Calculated properties

We ran HSE06 on GeO2 in Pmn21 and found that its unit-cell volume (Z = 10) is 286.2 Å³.

When SbSc2Te in P4/mmm, #123 is calculated with r2SCAN+rVV10, the unit-cell volume is 100.4 Å³ and the number of formula units Z is 1.